Calculated properties

With r²SCAN, we obtain for Al6P3SbAs2 (space group Cm) a cell volume of 543.5 Å³ and a number of atoms in the cell of 24.

With r²SCAN, we obtain for trigonal Bi2SrBaLi2 (space group P-3m1) a cell volume (6 atoms) of 189.0 Å³ and a volume per atom of 31.50 Å³.

Calculations on hexagonal GaAs (space group P63/mmc) with LDA yield a cell volume (Z = 2) of 73.92 Å³.

With r2SCAN+rVV10, we obtain for orthorhombic InNaH4 (space group Cmcm) a cell volume (24 atoms) of 347.0 Å³ and a volume per atom of 14.46 Å³.

With r²SCAN, we obtain for Nb4ZnC2As (space group P-6m2) a cell volume (Z = 1) of 115.6 Å³.

With r²SCAN, we obtain for orthorhombic InSr (space group Fdd2) a cell volume of 2202 Å³, a number of formula units Z of 32 and a volume per atom of 34.40 Å³.

Calculations on tetragonal Al5RhTi (space group P4/mmm) with r²SCAN yield a cell volume of 111.9 Å³ and a number of formula units Z of 1.

Calculations on trigonal Cs3Sb2Br9 (space group P-3m1) with PBE+D4 yield a cell volume of 534.8 Å³ and a number of formula units Z of 1.

With PBEsol, we obtain for orthorhombic FeMoSc (space group Imma) a cell volume (Z = 4) of 185.0 Å³ and a volume per atom of 15.42 Å³.

Calculations on tetragonal Co3Ru3NbTa (space group P4mm) with SevenNet-0 (machine-learned potential) yield a cell volume (Z = 1) of 108.3 Å³ and a volume per atom of 13.54 Å³.

Calculations on tetragonal MgKBN2 (space group I-4m2) with PBEsol yield a cell volume of 182.6 Å³, a number of atoms in the cell of 10 and a volume per atom of 18.26 Å³.

With LDA, we obtain for NiAs-type ScTe a cell volume (4 atoms) of 94.99 Å³ and a volume per atom of 23.75 Å³.

With PBEsol, we obtain for orthorhombic AgYSrSSe2 (space group Cmcm) a cell volume (Z = 4) of 564.4 Å³.

Calculations on cubic Sc2SrSe4 (space group Fd-3m) with r²SCAN yield a cell volume of 1621 Å³ and a number of formula units Z of 8.

With r²SCAN, we obtain for hexagonal CdLiBO3 (space group P-6) a cell volume of 194.8 Å³, a number of atoms in the cell of 18 and a volume per atom of 10.82 Å³.

With PBE, we obtain for tetragonal SnTiSr2O6 (space group P4/mmm) a cell volume of 130.4 Å³ and a number of atoms in the cell of 10.